Simulation summary

r2SCAN+rVV10 predicts that Ba2AuZrS5 [Cmc21] has a volume of the conventional unit cell (36 atoms) of 900.7 Å³.
DFT (r2SCAN) gives PtCoGeSi [Pm, No. 6] a cell volume of 110.9 Å³ and a number of atoms in the cell of 8.
DFT (PBE) gives gallium-I a cell volume (8 atoms) of 164.3 Å³.
hybrid DFT (HSE06) predicts that Ir<sub>2</sub>CuZn<sub>5</sub> [I4/mmm, No. 139] has a volume of the unit cell (16 atoms) of 216.8 Å³ and a volume per atom of 13.55 Å³.
DFT (r2SCAN) predicts that calcium monosilicide [P2<sub>1</sub>2<sub>1</sub>2<sub>1</sub>, No. 19] has a conventional cell volume of 378.1 Å³ and a number of formula units Z of 8.
DFT (r2SCAN) gives AgCuP2S2 [P21/m] a unit cell volume (Z = 2) of 227.4 Å³ and a volume per atom of 18.95 Å³.
hybrid DFT (HSE06) gives CsCl-type ScRu a unit-cell volume (Z = 1) of 32.40 Å³ and a volume per atom of 16.20 Å³.
DFT (r2SCAN) predicts that Mn5AlGe2 [Cmcm] has a unit-cell volume (Z = 4) of 453.1 Å³.